Calculated properties

* TaPb₂ScO₆ (space group Amm2): r2SCAN+rVV10 volume of the conventional unit cell 272.7 Å³, number of atoms in the cell 20
* Al₆SO₂Se₆ (space group Imm2): GGA-PBEsol volume of the conventional unit cell 688.7 Å³, number of atoms in the cell 30
* K2LiPb6 (space group P-3m1): r²SCAN volume of the conventional unit cell (Z = 1) 293.2 Å³
* Sc4CrCuC4 (space group Cm): GGA-PBEsol volume of the conventional unit cell (Z = 2) 264.9 Å³